{"formula": "Sc6Se5Zn", "sg": "C2/m", "xc": "r2SCAN", "conventional cell volume [Å³]": 491.0, "number of formula units Z": 2}
{"formula": "Cr3Ru4V", "sg": "Im-3m", "xc": "PET-OMat-S (machine-learned potential)", "unit cell volume [Å³]": 214.5, "number of formula units Z": 2}
{"formula": "In4P3Sb", "sg": "P-43m", "xc": "r2SCAN", "unit cell volume [Å³]": 223.5, "number of formula units Z": 1, "volume per atom [Å³]": 27.94}
{"formula": "Ge8Mn11", "sg": "Pnma", "xc": "r2SCAN", "conventional cell volume [Å³]": 1072, "number of atoms in the cell": 76}